Y6Mg5Bi (Immm, no. 71) / r2SCAN / average Bader charge of Y: 1.05 e / average Bader charge of Mg: -0.83 e / average Bader charge of Bi: -2.13 e
BaAu4Ga2Al (R-3m, no. 166) / r2SCAN / number of 4p electrons per gallium atom in filled states: 2.4 / occupied Ga 4p band center relative to the Fermi level: -3.34 eV / number of 3p electrons per aluminum atom in filled states: 2.3 / occupied Al 3p band center relative to the Fermi level: -4.76 eV
C5OsSe5 (C2/c, no. 15) / r2SCAN0 / computed smallest valence-to-conduction band gap at the same k-point: 2.700 eV
Nb6FeCo (Pm-3, no. 200) / r2SCAN / average Bader charge of Nb: 0.36 e / average Bader charge of Fe: -0.94 e / average Bader charge of Co: -1.20 e
La2NiAu3Ga4 (P-4m2, no. 115) / r2SCAN / volume: 20 Å³ per atom
Pt4Al (I4/m, no. 87) / HSE06 / computed band gap Eg: 0.0 eV
beta-Y2Si2O7, +1.5% biaxial strain in the (100) plane, other dimensions held / PBEsol / lowest optical phonon frequency at Γ (imaginary shown as negative): 113.6 1/cm / average ε∞: 3.272 / direction-averaged n(0): 1.809; vs observed: unstrained Y2Si2O7 (phase not stated): refractive index = 1.744 (at 589 nm, greatest principal value)
Sr2Rh3PdSb4 (P-4m2, no. 115) / r2SCAN / volume: 22 Å³ per atom
Rb5UO6 (C2/m, no. 12) / r2SCAN / number of 2p electrons per oxygen atom in filled states: 4.8 / VBM-referenced center of mass of the occupied O 2p partial DOS: -1.47 eV
ZnTe(110)/InGaAs2(112) [zincblende (110)] junction, lattice match 2 / r2SCAN+rVV10 / interface separation work (W_sep): 1.15 J/m² / min. cross-interface atomic distance: 2.41 Å / interface dipole barrier: 0.03 eV
RbVS3 (Cmc21) / r2SCAN+rVV10 shifted to the HSE06 gap / long-wavelength index of refraction: 2.72 / optical dielectric constant: 7.40 / refractive index at a wavelength of 589 nm: 3.97 / zero-frequency electronic birefringence Δn(0): 0.382 / refractive-index anisotropy at 589 nm: 1.838 / absorption threshold for vertical transitions at α = 1 μm⁻¹: 1.82 eV
rock-salt TbAs / r2SCAN / E_form: -1.8 eV per atom; vs observed: formation enthalpy = -75 kcal/mol, or -1.63 eV/atom (NaCl structure)
Ga2TeSe2 (I41md), Te on Ga's site, in the growth that favours it most / r2SCAN+rVV10 with HSE06 band edges (remark: further charges may be stable; From another starting structure this defect rearranged the whole cell, so a lower form exists, its energies are upper limits, and its levels may be wrong) / midgap formation energy: 1.59 eV
Sn33.33O66.67 glass, N_O center / HSE06 (remark: this method failed its lab check; a learned potential made the glass) / site-to-site standard deviation of the ε(+1/0) transition level relative to the valence band maximum: 0.59 eV / site-to-site standard deviation of the ε(0/-1) transition level relative to the valence band maximum: 0.22 eV / site-to-site standard deviation of the ε(+1/-1) transition level relative to the valence band maximum: 0.35 eV
C5H4N2O3Se2 (P-1, no. 2), at 6 GPa / HSE06+D3 / volume: 10 Å³ per atom
KAuO2 (P21/c) / r2SCAN / ρ: 6.92 g/cc / energy relative to the most stable decomposition products: 94 meV atom⁻¹ / atomization energy per atom: 3.31 eV per atom; vs observed: KAuO2 (Pmmm): density = 7.06 g/cm³ (X-ray powder diffraction)